We ran r²SCAN on ordered Sn0.625Si0.125Ge0.25 (Cm, No. 8) and found that its E_mix (ref. Si3Ge and Sn3Ge, both C2/m) is 26.53 meV per atom.